Computed values

1. orthorhombic ordered CsBaCl$_{2.5}$Br$_{0.5}$ in Cmmm: PET-OMAD-S (machine-learned potential) volume of the unit cell (20 atoms) 855.4 Å³
2. tetragonal Bi$_2$TbO$_4$Cl in P4/mmm: r²SCAN+D4 conventional cell volume (Z = 1) 132.8 Å³, volume per atom 16.60 Å³
3. tetragonal TiHoGe in P4/nmm: PET-OMat-S (machine-learned potential) cell volume (Z = 2) 124.7 Å³
4. rhombohedral SnMg$_2$GeO$_6$ in R3: DFT (r2SCAN) conventional cell volume (hexagonal axes) 313.8 Å³, number of formula units Z 3
5. InGa3P4 in P3m1: PBEsol+D3(BJ) unit cell volume 169.4 Å³, number of atoms in the cell 8
6. cubic Fe$_3$GeC in Pm-3m: MACE-MPA-0 (machine-learned potential) volume of the unit cell (5 atoms) 54.38 Å³
7. Hf3Zr3PtPd in R3: PET-OMat-S (machine-learned potential) unit cell volume (hexagonal axes) 484.0 Å³, number of atoms in the cell 24, volume per atom 20.17 Å³
8. tetragonal MoTl$_2$Cl$_6$ in I4/mmm: r²SCAN+U+rVV10 unit-cell volume (18 atoms) 468.0 Å³
9. HfZrVSe6 in R3: rVV10 volume of the conventional unit cell (hexagonal axes) 652.5 Å³, number of atoms in the cell 27
10. monoclinic K$_5$RbF$_6$ in C2/m: DFT-PBEsol conventional cell volume (24 atoms) 462.0 Å³
11. trigonal ThCeN$_3$H in P3m1: r²SCAN+rVV10 volume of the unit cell 81.66 Å³, number of atoms in the cell 6
12. MnAlBSnO6 in R3: DFT-PBEsol unit-cell volume (hexagonal axes, 30 atoms) 309.3 Å³
13. orthorhombic MnPbCs$_4$Te$_4$ in I222: DFT-PBE unit cell volume 977.4 Å³, number of atoms in the cell 20
14. tetragonal Au$_2$Ni$_5$Fe$_4$Dy in P4/mbm: DFT-PBE conventional cell volume 327.6 Å³, number of formula units Z 2
15. cubic CuPdPtV in F-43m: r²SCAN+rVV10 unit cell volume (Z = 4) 217.8 Å³
16. Ti3MoN2 in C2/m: DFT (r2SCAN) cell volume (Z = 4) 296.3 Å³